Formula  Space group  Theory  Total magnetic moment per formula unit [μB]
Mn3Zn2Ge5  P3  DFT (r2SCAN)  8.75